DFT results

When V7Fe (No. 139) is calculated with r²SCAN, the hull distance is 7 meV per atom, the cohesion energy is 4.71 eV atom⁻¹, the total density of states (TDOS) at EF is 1.04 per eV per atom, the unrenormalized Sommerfeld coefficient γ0 is 19.68 mJ/(mol K²) and the density ρ is 6.67 g/cm^3.
When TiWCSi (No. 160) (using the ZrWCSi cell parameters) is calculated with PBEsol+DMFT, the Sommerfeld constant is 4.988 mJ/(mol K²).
We ran r²SCAN on W3Ir5 (No. 65) and found that its hull distance is 88 meV per atom, its cohesion energy is 7.70 eV atom⁻¹, its total density of states (TDOS) at EF is 0.57 per eV per atom, its unrenormalized Sommerfeld coefficient γ0 is 10.80 mJ/(mol K²), its density ρ is 21.35 g/cm^3 and its formation energy per atom including spin-orbit coupling is -0.256 eV atom⁻¹.
We ran PBEsol+DMFT on Zr2FePd (No. 123) and found that its Sommerfeld constant is 18.716 mJ/(mol K²).
When Sr3EuCl8 (No. 139) is calculated with r2SCAN+rVV10, the constant-volume heat capacity (Cv, 50 K) is 109 J/(mol K), the constant-volume heat capacity (Cv, 100 K) is 215 J/(mol K), the constant-volume heat capacity (Cv, 200 K) is 274 J/(mol K), the constant-volume heat capacity (Cv, 298 K) is 287 J/(mol K), the constant-volume heat capacity (Cv, 600 K) is 296 J/(mol K) and the constant-volume heat capacity (Cv, 1000 K) is 299 J/(mol K).
When a (10-10) slab of Ta2NbC3 (No. 164) (slab thickness = 10.9 Å) is calculated with PBEsol+DMFT, the Sommerfeld constant is 6.618 mJ/(mol K²).
We ran r²SCAN on Na3MnSb2Se6 (C2/m) and found that its hull distance is 35 meV per atom, its cohesion energy is 3.03 eV atom⁻¹, its total density of states (TDOS) at EF is 0.48 per eV per atom, its unrenormalized Sommerfeld coefficient γ0 is 13.6 mJ/(mol K²), its density ρ is 4.78 g/cm^3 and its formation energy per atom including spin-orbit coupling is -0.801 eV atom⁻¹.
In the lab, HfGeO4 (I41/a) shows a bulk modulus of 242 GPa. We ran first-order quasi-harmonic phonons in HSE06 (with r2SCAN's k-mesh correction) on hafnium germanate (HfGeO4) (No. 141) and found that its αL (directional avg., 300 K, HSE06) is 2.9 ppm/K, its average linear CTE (300–1000 K, HSE06) is 3.9 ppm/K, its HSE06 Grüneisen parameter γ at room temperature is 0.71, its HSE06 thermal pressure coefficient at room temperature is 1.84 MPa/K, its Reuss bulk modulus BR at room temperature (HSE06) is 212.0 GPa and its specific heat at constant pressure at room temperature calculated with HSE06 is 109.2 J/(mol K).
When LiPd2 (No. 166) is calculated with a learned potential, harmonic, at constant volume, without any electrons' part, on a structure that the potential relaxed and DFT didn't, the harmonic phonon heat capacity at 298 K calculated with a machine-learned potential is 67.5 J/(mol K).
When Ni2In (No. 227) is calculated with PBEsol+DMFT, the Sommerfeld constant is 17.286 mJ/(mol K²).
We ran PBEsol+DMFT on Zr2CrMnCo2 (Cmcm) (-3% biaxial strain in the (100) plane) and found that its Sommerfeld constant is 34.794 mJ/(mol K²).
We ran PBEsol+DMFT on 1T-VTe2 (P-3m1) (-3% biaxial strain in the (0001) plane) and found that its Sommerfeld constant is 16.293 mJ/(mol K²).
When a (110) slab of IrCoGe2 (No. 225) (slab thickness = 6.3 Å) is calculated with PBEsol+DMFT, the Sommerfeld constant is 11.692 mJ/(mol K²).
We ran r²SCAN on scandium oxyorthosilicate (Sc2SiO5) (No. 141) and found that its S_vib at 50 K is 4.8 J/(mol K), its S_vib at 100 K is 24.0 J/(mol K), its S_vib at 200 K is 77.6 J/(mol K), its S_vib at 298 K is 127.2 J/(mol K), its S_vib at 600 K is 240.0 J/(mol K) and its S_vib at 1000 K is 334.4 J/(mol K).
We ran r²SCAN on BaNiCuGa (No. 160) and found that its hull distance is 11 meV per atom, its cohesion energy is 3.63 eV atom⁻¹, its total density of states (TDOS) at EF is 0.71 per eV per atom, its unrenormalized Sommerfeld coefficient γ0 is 6.68 mJ/(mol K²) and its density ρ is 6.32 g/cm^3.
We ran r2SCAN, quasi-harmonic to first order, at constant pressure, with the electrons' part, if any on ScAlB3 (No. 166) and found that its heat capacity at constant pressure at room temperature (r2SCAN) is 84.5 J/(mol K).
When a (001) slab of nickel diselenide (NiSe2) (No. 141) (slab thickness = 9.7 Å) is calculated with PBEsol+DMFT, the Sommerfeld constant is 7.317 mJ/(mol K²).
When AgGa3As2Se2 (No. 115) is calculated with PBEsol, the lowest zone-centre optic mode frequency (negative when imaginary) is 34.61 cm⁻¹, the directionally averaged linear coefficient of thermal expansion (CTE) at room temperature is 5.772 ppm/K, the macroscopic Grüneisen parameter at room temperature is 0.666, the CP(T = 300 K) is 189.12 J/(mol K) and the entropy at 298.15 K is 296.64 J/(mol K).
In experiments on AlSb (F-43m), the heat capacity is 10.92 cal/(mol K) (273.15 K). We ran r2SCAN+rVV10, quasi-harmonic to first order, at constant pressure, with the electrons' part, if any on wurtzite AlSb (P63mc) and found that its heat capacity at constant pressure at room temperature (r2SCAN) is 45.6 J/(mol K).
We ran r²SCAN on Ti4Ru3Cu (No. 47) and found that its hull distance is 43 meV per atom, its cohesion energy is 5.81 eV atom⁻¹, its total density of states (TDOS) at EF is 0.62 per eV per atom, its unrenormalized Sommerfeld coefficient γ0 is 11.68 mJ/(mol K²) and its density ρ is 8.06 g/cm^3.
When Ir2ZnAl (No. 123) is calculated with r²SCAN, the hull distance is 0.0 meV per atom, the cohesion energy is 5.51 eV atom⁻¹, the total density of states (TDOS) at EF is 0.21 per eV per atom, the unrenormalized Sommerfeld coefficient γ0 is 2.00 mJ/(mol K²), the density ρ is 14.73 g/cm^3 and the formation energy per atom including spin-orbit coupling is -0.652 eV atom⁻¹.
We ran r2SCAN+DMFT at 600 K with a fixed double counting on Ti3Mn4Al (No. 229) (double counting: fixed, bands: r2scan, kelvin: 600) and found that its minimum of the magnetic-ion character at the VBM and at the CBM (DMFT, 0 if gapless or if the gap is set by a wide band) is 0.00 % and its electronic heat capacity coefficient by DMFT is 50.4 mJ/(mol K²).
When Zr2Mo2C3 (No. 166) (double counting: fixed, bands: pbesol, kelvin: 600) is calculated with PBEsol+DMFT at 600 K with a fixed double counting, the minimum of the magnetic-ion character at the VBM and at the CBM (DMFT, 0 if gapless or if the gap is set by a wide band) is 0.00 % and the electronic heat capacity coefficient by DMFT is 9.121 mJ/(mol K²).
When Hf3Ga (Pm-3n) is calculated with r²SCAN, the lowest zone-centre optic mode frequency (negative when imaginary) is 83.69 cm⁻¹, the directionally averaged linear coefficient of thermal expansion (CTE) at room temperature is 9.147 ppm/K, the macroscopic Grüneisen parameter at room temperature is 1.568, the CP(T = 300 K) is 100.48 J/(mol K) and the entropy at 298.15 K is 166.52 J/(mol K).
When Sr2Pt6SbAs (No. 59) is calculated with r²SCAN, the hull distance is 21 meV per atom, the cohesion energy is 5.08 eV atom⁻¹, the total density of states (TDOS) at EF is 0.37 per eV per atom, the unrenormalized Sommerfeld coefficient γ0 is 8.7 mJ/(mol K²), the density ρ is 12.04 g/cm^3 and the formation energy per atom including spin-orbit coupling is -0.728 eV atom⁻¹.
We ran PBEsol+DMFT on Sc4Fe2O (No. 139) and found that its Sommerfeld constant is 49.693 mJ/(mol K²).
We ran r²SCAN on Ta2Pd4Pt (No. 12) and found that its hull distance is 45 meV per atom, its cohesion energy is 5.94 eV atom⁻¹, its total density of states (TDOS) at EF is 0.49 per eV per atom, its unrenormalized Sommerfeld coefficient γ0 is 8.05 mJ/(mol K²), its density ρ is 15.05 g/cm^3 and its formation energy per atom including spin-orbit coupling is -0.511 eV atom⁻¹.
When NiCo3Ru (No. 63) is calculated with PBEsol+DMFT, the Sommerfeld constant is 53.75 mJ/(mol K²).
We ran PET-MAD, harmonic, on a structure that the potential relaxed and DFT didn't on BaTaAg (No. 59) and found that its upper-to-lower edge frequency ratio of the lowest phonon band gap (machine-learning potential, 1 if no gap) is 1, its ZPE (MLIP) is 16.0 meV per atom and its vibrational entropy at 298 K from a machine-learning potential is 146.4 J/(mol K).
We ran r²SCAN on Tm2Ru3Ge5 (No. 72) and found that its hull distance is 0.0 meV per atom, its total density of states (TDOS) at EF is 0.14 per eV per atom, its unrenormalized Sommerfeld coefficient γ0 is 3.4 mJ/(mol K²) and its density ρ is 9.69 g/cm^3.
We ran r²SCAN on LaPt2GaGe (P4/nmm) and found that its hull distance is 1 meV per atom, its cohesion energy is 5.46 eV atom⁻¹, its total density of states (TDOS) at EF is 0.54 per eV per atom, its unrenormalized Sommerfeld coefficient γ0 is 6.40 mJ/(mol K²), its density ρ is 11.45 g/cm^3 and its formation energy per atom including spin-orbit coupling is -1.044 eV atom⁻¹.
When La5CoIn2 (No. 55) is calculated with r²SCAN, the hull distance is 45 meV per atom, the cohesion energy is 4.01 eV atom⁻¹, the total density of states (TDOS) at EF is 0.88 per eV per atom, the unrenormalized Sommerfeld coefficient γ0 is 16.64 mJ/(mol K²) and the density ρ is 6.45 g/cm^3.